DFT results

At the optB86b-vdW level, boron monosulfide [P6₃/mmc] shows a M_tot per f.u. of 0.00 Bohr magnetons.
According to r2SCAN meta-GGA, MgNi₄Th [F4̄3m] has a total magnetic moment of 0.00 μB per formula unit.
At the MS2 level, CsCl-type HgMn (remark: not the ground state) shows a magnetic moment per formula unit of 4.09 μB.
According to r²SCAN+rVV10, BaMn2Sb2 [P-3m1] has a total magnetic moment of 0.00 μB/formula unit.
At the r2SCAN meta-GGA level, In₄Sr [C2/m] shows a magnetic moment of 0.00 μB per formula unit.
According to HSE06 hybrid DFT, BiS₆Sc₃ [P2₁/m] has a magnetic moment of 0.00 μB per formula unit.
According to DFT (PBEsol), ε-tricopper antimonide [Pmmn] has a magnetic moment of 0.00 μB per formula unit.
According to DFT (PBEsol), FeNi₄Pd [C2/m] has a total magnetic moment of 5.59 μB per formula unit.
At the r2SCAN meta-GGA level, CN₂Nd₂O₂ [P3̄m1] (remark: other calculations of this phase find no net moment) shows a total moment μ_tot of 6.00 μB per formula unit.
According to r2SCAN meta-GGA, Ta3Ni4Pt2 [Immm] has a net moment of 0.00 μB/formula unit.
At the r2SCAN meta-GGA level, BiPt₄Sb₃Sc₄ [P4̄3m] shows a magnetic moment per formula unit of 0.00 μB.
At the r2SCAN meta-GGA level, Al₂GaKTe₄ [C2/c] shows a magnetic moment per formula unit of 0.00 μB.
At the r2SCAN meta-GGA level, mercuric fluoride [Pmm2] shows a net magnetic moment of 0.00 μB per formula unit.
According to HSE06+D3, GaIn₁₅S₄₈Sc₁₆ [P1] has a total moment μ_tot of 0.00 μB per formula unit.
According to r²SCAN+rVV10, AcThPSe3 [P21/m] has a net moment per formula unit of 0.00 μB.
According to r2SCAN meta-GGA, GeHo₃Si₄ [P6̄2c] (remark: 4f moments left out) has a total magnetic moment per formula unit of 0.00 μB.
At the r2SCAN meta-GGA level, Ca₃Ni₄ [P6̄m2] (remark: the magnetic order is undecided) shows a total magnetic moment of 0.76 μB per formula unit.
At the r²SCAN+U level, Ba3AcFe4O12 [Im-3m] shows a magnetic moment of 17.0 μB per formula unit.
At the r²SCAN+rVV10 level, FeN₆Ta₃ [Ia3̄] shows a total magnetic moment per formula unit of 0.00 μB.
According to HSE06 hybrid DFT, In₂O₁₆P₄Sr₃ [P2₁/c] has a net moment of 0.00 μB/formula unit.
According to DFT (PBE), La5Sn3Br [P63/mcm] has a total magnetic moment of 1.60 μB/formula unit.
According to r2SCAN meta-GGA, Pt₅Ti₄Zn [P4/mmm] has a magnetic moment of 0.00 μB per formula unit.
At the r2SCAN meta-GGA level, kappa-phase Hf₉SV₄ shows a magnetic moment of 0.18 μB/formula unit.
According to r²SCAN+rVV10, AgAlAuGaTe₄ [I4̄] has a net magnetic moment of 0.00 μB per formula unit.